Computed values

Task: estimate the HSE06+BSE result for PF5 (P63/mmc) (at 1.5 GPa).
Answer: lowest direct exciton binding energy 3.591 eV, lowest bright exciton energy 7.497 eV and n_BSE(589 nm) 1.411

Task: estimate the r2SCAN+U result for rhombohedral Mg8 Mn3 O11 (No. 166) (at 600 K).
Answer: lattice thermal conductivity along the a axis within a single 100 nm grain 6.4 W/mK, κL ∥ b (within one 100 nm grain) 6.4 W/mK and c-axis lattice thermal conductivity of a single 100 nm grain 3.2 W/mK

Task: estimate the r2SCAN meta-GGA result for rhombohedral K1 O12 Sb3 Zn4 (No. 146) (remark: signs depend on the cell's orientation).
Answer: electronic contribution to the electro-optic coefficient r33 -0.47 pm/V, electronic contribution to the electro-optic coefficient r11 -0.26 pm/V, electronic contribution to the electro-optic coefficient r13 0.26 pm/V, electronic contribution to the electro-optic coefficient r41 0.00 pm/V, electronic contribution to the electro-optic coefficient r22 0.09 pm/V and electronic contribution to the electro-optic coefficient r51 0.25 pm/V

Q: What does r2SCAN meta-GGA give for tetragonal Nb1 Rh5 Zn4 (No. 123)?
A: The ε′(633 nm) is 1.2 and the imaginary part of the dielectric function at 633 nm is 20.

Task: estimate the r2SCAN + SOC result for electrons in Ca2HfZrO6 (P21/c).
Answer: peak relaxation-time-normalized power factor at 300 K with S at least 100 μV K⁻¹ in absolute value 8.6 ×10¹⁰ W/(m K² s)

Task: estimate the r2SCAN meta-GGA result for As substituting for Si at the Si(001)/SiO2 interface (dimer-containing model) (0.84×10¹⁴ per cm²) (remark: an idealized interface; this method failed its lab check).
Answer: solute segregation energy ΔE_seg referenced to a bulk-like site in Si -0.21 eV

Task: estimate the r2SCAN meta-GGA result for the orthorhombic Hf1 N1 Zr3 (001) surface (No. 31).
Answer: surface energy γ 2.07 J m⁻²

Q: What does r2SCAN+U shifted to the HSE06 gap give for AgMnHF6 (P1)?
A: The 589 nm refractive index along an indicatrix axis inclined at 42° to a is 2.28, the n at 589 nm along the indicatrix axis 26° from the crystallographic c axis is 1.87 and the RI at 589 nm (vibration direction 34° from b) is 2.91.

Q: What does HSE06 + SOC give for n-type carriers in tetragonal Ca4 Sb2 Te1 (No. 122)?
A: The Seebeck coefficient (1e+18 cm⁻³ doping, 300 K) is -674 uV/K, the Seebeck coefficient (1e+19 cm⁻³ doping, 300 K) is -476 uV/K, the Seebeck coefficient (1e+20 cm⁻³ doping, 300 K) is -278 uV/K and the Seebeck coefficient (1e+21 cm⁻³ doping, 300 K) is -95 uV/K.

Q: What does r2SCAN meta-GGA give for tetragonal Hf1 Mg4 Zn5 (No. 123)?
A: The hyperbolic window width is 0.00 eV and the average interband ε₂ between 800 and 2500 nm is 73.

Q: What does r2SCAN meta-GGA give for monoclinic Fe5 Ni7 (No. 12)?
A: The log-log slope of magnetic moment versus volume is 0.62 and the K is 192 GPa.

Q: What does r2SCAN meta-GGA give for Li4CaIn8 (I4/mmm)?
A: The Ca 3d partial density of states at the Fermi level per eV per Ca atom is 0.37, the In 5s partial density of states at the Fermi level per eV per In atom is 0.10 and the In 5p partial density of states at the Fermi level per eV per In atom is 0.35.

Q: What does r2SCAN meta-GGA give for orthorhombic Cu1 Fe2 Zn1 (No. 35)?
A: The Fe 3d orbital occupancy per atom is 6.8, the centroid of the occupied Fe 3d PDOS (EF = 0) is -2.69 eV, the Cu 3d orbital occupancy per atom is 9.8, the centroid of the occupied Cu 3d PDOS (EF = 0) is -3.26 eV, the Zn 3d orbital occupancy per atom is 10 and the centroid of the occupied Zn 3d PDOS (EF = 0) is -7.83 eV.

Task: estimate the HSE06 hybrid DFT result for Mg3Se2S (Cc).
Answer: enthalpy of formation -1.46 eV per atom

Task: estimate the r2SCAN meta-GGA result for Li3RuO4 (P2/c) (at 300 K).
Answer: lattice thermal conductivity along the a axis 3.4 W/mK, b-direction phonon thermal conductivity kph 3.4 W/mK and lattice thermal conductivity along the c axis 4.1 W/mK

Task: estimate the HSE06+D3 result for a nanosheet of H4NBr phase III (1 layer).
Answer: energy of cleavage 0.28 J m⁻²

Task: estimate the DFT-LDA result for orthorhombic B4 Nb1 Ta2 Zr1 (No. 25).
Answer: density of states within about 0.2 eV of the Fermi energy 0.247 states/eV per atom

Q: What does DFT (PBEsol) give for orthorhombic Mo1 Nb5 (No. 65) (-3.6% uniaxial strain along [010])?
A: The mean atomic volume is 17.0 Å3/atom.

Q: What does r2SCAN meta-GGA give for the (310) surface of MnAl12 (Im-3) (ending in Al over 2 Al)?
A: The displacement of surface aluminum atoms away from the middle of the slab is -0.12 Å.

Task: estimate the r2SCAN meta-GGA result for tetragonal Ag3 Ca1 Sn4 Sr2 (No. 115).
Answer: principal component of the electric field gradient at the strontium site 2.81 ×10²¹ V/m², strontium electric field gradient (EFG) asymmetry parameter 0.51, magnitude of CQ(Sr) 20.8 MHz, highest ν_NQR(Sr) 3.38 MHz, principal component of the electric field gradient at the calcium site -1.48 ×10²¹ V/m² and calcium electric field gradient (EFG) asymmetry parameter 0.00

Task: estimate the r2SCAN meta-GGA result for monoclinic C3 Ca2 Mn2 (No. 12).
Answer: principal component of the electric field gradient at the calcium site 2.19 ×10²¹ V/m², calcium electric field gradient (EFG) asymmetry parameter 0.50, magnitude of CQ(Ca) 2.16 MHz, highest ν_NQR(Ca) 0.451 MHz, principal component of the electric field gradient at the manganese site 5.21 ×10²¹ V/m² and manganese electric field gradient (EFG) asymmetry parameter 0.70

Q: What does r2SCAN meta-GGA give for tetragonal Al1 Be1 Ga1 Te4 (No. 82)?
A: The lattice thermal conductivity along the most conductive direction at 300 K (BTE, r2SCAN) is 8.74 W/mK.

Q: What does r2SCAN+rVV10 give for tetragonal Ba2 Bi3 O2 Sr4 (No. 139)?
A: The DOS(EF) (with SOC) is 0.34 per eV per atom.

Task: estimate the r2SCAN+rVV10 shifted to the HSE06 gap result for monoclinic Cd2 K2 Sn1 Te4 (No. 12).
Answer: refractive index extrapolated to infinite wavelength 2.82, high-frequency dielectric constant ε∞ 7.96, n at 589 nm 3.35, static electronic birefringence 0.075, birefringence (λ = 589 nm) 0.148 and optical absorption edge at 1 μm⁻¹ (direct transitions only) 2.07 eV

Q: What does r2SCAN+U give for trigonal Co2 O6 Pa1 (No. 162)?
A: The magnitude of CQ(O) is 4.98 MHz and the highest ν_NQR(O) is 1.49 MHz.

Q: What does r2SCAN + SOC give for hole carriers in tetragonal Ba1 N2 Ti1 (No. 129) (remark: The undoped crystal's own electrons and holes change the coefficient by 10 μV/K or more up to 10¹⁸ per cm³ at 900 K, and the second set's often at heavier doping and lower temperature too. Those values hang on the gap, and on giving electrons and holes the same relaxation time. r2SCAN usually makes a gap too narrow. HSE06 gives these bands a gap of 1.74 eV)?
A: The Seebeck coefficient (1e+18 cm⁻³ doping, 600 K) is 734 uV/K, the Seebeck coefficient (1e+19 cm⁻³ doping, 600 K) is 537 uV/K, the Seebeck coefficient (1e+20 cm⁻³ doping, 600 K) is 339 uV/K and the Seebeck coefficient (1e+21 cm⁻³ doping, 600 K) is 146 uV/K.

Task: estimate the r2SCAN+U+rVV10 result for monoclinic Br6 Cu2 Na1 Rb2 (No. 12).
Answer: spontaneous magnetization 0.034 T and spin polarization at the Fermi level -100 %

Q: What does r2SCAN meta-GGA give for tetragonal Mg3 Pd12 Sn1 (No. 123) (remark: metallic, and in good metals electrons carry most of the heat)?
A: The bulk-to-shear modulus ratio is 3.40, the longitudinal wave speed cL is 4.57 km/s, the transverse elastic wave velocity vt is 2.10 km/s, the mean sound velocity vm is 2.37 km/s, the Debye temperature θD is 284 K and the minimum lattice thermal conductivity is 0.79 W/mK.

Task: estimate the r2SCAN+rVV10 result for triclinic C20H10N4O2 (No. 2).
Answer: bulk-to-shear modulus ratio 2.37, longitudinal wave speed cL 4.19 km/s, transverse elastic wave velocity vt 2.18 km/s, mean sound velocity vm 2.44 km/s, Debye temperature θD 340 K and minimum lattice thermal conductivity 1.0 W/mK

Task: estimate the HSE06 hybrid DFT result for rhombohedral Ag1 Ni2 O6 Ru1 (No. 146).
Answer: calculated VBM–CBM gap 1.19 eV

Q: What does HSE06 hybrid DFT give for trigonal Bi1 La1 O6 Ti1 (No. 149) (remark: doubtful)?
A: The mh* (harmonic average over directions) is 2.076 mₑ.

Q: What does DFT (PBEsol) give for orthorhombic Cr1 Rh1 (No. 51)?
A: The lowest ω_opt(Γ) (< 0 if imaginary) is -35.10 1/cm.